First-principles data

MgPd2ZnGa in P21/m by DFT-r2SCAN -> real permittivity ε′ at 633 nm -8.9, imaginary part of the dielectric constant at a wavelength of 633 nm 12
orthorhombic GeSe, +1% uniaxial strain along [010], other dimensions held by rVV10 -> min. optical phonon freq. at Γ (imag. as negative) 22.61 cm-1
Y6As2P3S in C2/m by DFT-r2SCAN -> ε_2 at 0.5 eV excluding the intraband (Drude) term 1.1, ε_2 at 0.75 eV excluding the intraband (Drude) term 0.35, ε_2 at 1 eV excluding the intraband (Drude) term 0.32, ε_2 at 1.25 eV excluding the intraband (Drude) term 0.38, ε_2 at 1.5 eV excluding the intraband (Drude) term 2.3, ε_2 at 2 eV excluding the intraband (Drude) term 7.2
LiBaGe2 in Pnma, electron transport by r2SCAN + spin-orbit coupling (remark: The undoped crystal's own electrons and holes change the coefficient by 10 μV/K or more up to 10²¹ per cm³ at 300 K, up to 10²¹ at 600 K and up to 10²¹ at 900 K, and the second set's often at heavier doping and lower temperature too. Those values, of which some even have their sign reversed, hang on the overlap, and on giving electrons and holes the same relaxation time. r2SCAN can close a real gap. HSE06 gives these bands no gap) -> thermoelectric power (TEP) at 300 K with doping of 1e+18 per cubic centimetre 1 μV K⁻¹, thermoelectric power (TEP) at 300 K with doping of 1e+19 per cubic centimetre 1 μV K⁻¹, thermoelectric power (TEP) at 300 K with doping of 1e+20 per cubic centimetre 1 μV K⁻¹, thermoelectric power (TEP) at 300 K with doping of 1e+21 per cubic centimetre 2 μV K⁻¹
ordered W0.75Mo0.25Se2 in P-6m2, electron transport by r2SCAN + spin-orbit coupling (remark: The undoped crystal's own electrons and holes change the coefficient by 10 μV/K or more up to 10¹⁸ per cm³ at 900 K, and the second set's often at heavier doping and lower temperature too. Those values hang on the gap, and on giving electrons and holes the same relaxation time. r2SCAN usually makes a gap too narrow. HSE06 gives these bands a gap of 1.30 eV) -> thermoelectric power (TEP) at 900 K with doping of 1e+18 per cubic centimetre -520 μV K⁻¹, thermoelectric power (TEP) at 900 K with doping of 1e+19 per cubic centimetre -523 μV K⁻¹, thermoelectric power (TEP) at 900 K with doping of 1e+20 per cubic centimetre -330 μV K⁻¹, thermoelectric power (TEP) at 900 K with doping of 1e+21 per cubic centimetre -148 μV K⁻¹
SrFe2In9 in P6/mmm by DFT-r2SCAN -> stiffness coefficient c11 85.5 GPa, stiffness coefficient c12 46.8 GPa, stiffness coefficient c13 27.3 GPa, stiffness coefficient c33 75.8 GPa, stiffness coefficient c44 30.2 GPa
CaY2O4 in Fd-3m by DFT-HSE06 -> calculated minimum direct band gap 5.92 eV, calculated E_g (with SOC) 5.80 eV
PbAs2Se4 in R-3m by r2SCAN+rVV10 -> formation enthalpy -0.2 eV atom⁻¹
Pnma NiSi(001) on I-42d AgAlSe2(110) by r2SCAN+rVV10 (remark: this method failed a lab check: work of separation) -> W_sep 1.12 J/m²
PtAg2Cu3 in Pmmm by r2SCAN+SOC -> density of electronic states g(E) within roughly 0.2 eV on either side of the Fermi level 0.305 states/eV per atom
Ca3Cd3CoO8 in R-3m by r2SCAN+U -> θ_CW -3.2 K
TlSrIO6 in P312 by DFT-r2SCAN -> n(Tl 6s) per atom summed over filled states 0.8, DOS-weighted average of E − E_VBM over occupied Tl 6s states -5.37 eV, n(Tl 6p) per atom summed over filled states 0.7, DOS-weighted average of E − E_VBM over occupied Tl 6p states -3.13 eV, n(I 5p) per atom summed over filled states 1.4, DOS-weighted average of E − E_VBM over occupied I 5p states -5.68 eV
TlDy2CuS4 in Cmcm by DFT-r2SCAN -> nearest-neighbour Cu–S distance 2.32 Å, nearest-neighbour Dy–S distance 2.70 Å, nearest-neighbour Tl–S distance 3.13 Å
RbNaMnCl4 in P21/m by DFT-HSE06 -> calculated band gap 5.2 eV
MgNiGe in Pnma by DFT-r2SCAN -> DOS at the Fermi level 0.39 per eV per atom
Sr5Si2N6 in C2/m by r2SCAN shifted to the HSE06 gap -> refractive index n (λ → ∞) 2.16, ε_∞ 4.65, n(589 nm) 2.25, static electronic birefringence 0.049, birefringence at 589 nm 0.082, Abbe's number 16